Calculated properties

With PBE+SOC, we obtain for rock salt ScN (space group No. 225) a unit cell volume of 92.18 Å³, a number of atoms in the cell of 8 and a volume per atom of 11.52 Å³. With r²SCAN, we obtain for MgAl2 (space group No. 65) a unit cell volume of 213.1 Å³ and a number of atoms in the cell of 12. Calculations on Cs12Zr6AsF33 (space group No. 1) with r²SCAN yield a volume of the conventional unit cell of 1086 Å³ and a number of atoms in the cell of 52. With MS2, we obtain for TaW (space group Cmmm) a unit cell volume (Z = 2) of 65.76 Å³ and a volume per atom of 16.44 Å³. Calculations on RbLiRhCl6 (space group No. 5) with r²SCAN+rVV10 yield a conventional cell volume (36 atoms) of 954.0 Å³. Calculations on MoTi2Al3 (space group Pm) with PET-MAD-S 1.6 (machine-learned potential) (remark: doubtful: it relaxed to a cell whose proportions differ from the given one's by over 8%) yield a unit cell volume of 94.48 Å³ and a number of atoms in the cell of 6. With SevenNet-l3i5 (machine-learned potential), we obtain for TiYAl2O6 (space group No. 121) a cell volume of 195.5 Å³, a number of formula units Z of 2 and a volume per atom of 9.775 Å³. With PET-MAD-S 1.6+D3(BJ) (machine-learned potential), we obtain for HgZn3S4 (space group Pm) a volume of the unit cell of 165.9 Å³ and a number of atoms in the cell of 8. With optB86b-vdW, we obtain for Ga4SnSe7 (space group No. 7) a unit cell volume (24 atoms) of 641.8 Å³. Calculations on Ga3AlO6 (space group No. 8) with PET-OMat-S+D3(BJ) (machine-learned potential) yield a unit cell volume of 207.9 Å³ and a number of formula units Z of 2. With r²SCAN, we obtain for γ-CsSnBr3 a unit-cell volume of 782.6 Å³ and a number of atoms in the cell of 20. Calculations on 4H-SnS2 (space group P63mc) with rev-vdW-DF2 yield a unit cell volume (Z = 2) of 139.4 Å³. Calculations on Hg2Be3Se3Te2 (space group No. 8) with r²SCAN yield a unit cell volume of 474.3 Å³ and a number of formula units Z of 2. Calculations on AgReO4 (space group No. 110) with HSE (remark: doubtful: it relaxed to a cell whose proportions differ from the given one's by over 8%) yield a unit-cell volume (96 atoms) of 1771 Å³. Calculations on ilmenite-type MgSiO3 with rVV10 yield a conventional cell volume (hexagonal axes) of 273.3 Å³ and a number of atoms in the cell of 30. Calculations on InGaP2 (space group P3m1) with PET-OMat-S (machine-learned potential) yield a unit cell volume of 94.59 Å³ and a number of atoms in the cell of 4.